Hartree-Fock gives Sr$_2$Ti$_2$SnO$_8$ (space group C2/m, monoclinic) a unit cell volume (26 atoms) of 365.9 Å³. r2SCAN meta-GGA gives SnPbSi8Ge8C2 (space group P1) a unit cell volume (Z = 1) of 402.5 Å³. EAM (force field) gives Ag$_4$CuNi$_4$ (space group C2/m, monoclinic) a unit cell volume (Z = 2) of 256.7 Å³. HSE06 hybrid DFT gives LaAgAlTaO$_6$ (space group F-43m, cubic) a unit cell volume (Z = 4) of 462.0 Å³. PBE+D3(BJ) gives HfPtS4 (space group C2/m) a unit cell volume (Z = 2) of 242.1 Å³ and a volume per atom of 20.18 Å³. DFT (PBEsol) gives monoclinic Cu$_2$SiS$_3$ a unit cell volume (24 atoms) of 410.1 Å³. PET-MAD-S 1.6 (machine-learned potential) predicts that ZrTi5 (space group P-6m2) has a unit cell volume of 111.0 Å³ and a number of atoms in the cell of 6. DFT (PBEsol) predicts that CrWB$_8$ (space group Pmmm, orthorhombic) has a unit cell volume of 79.09 Å³, a number of formula units Z of 1 and a volume per atom of 7.909 Å³.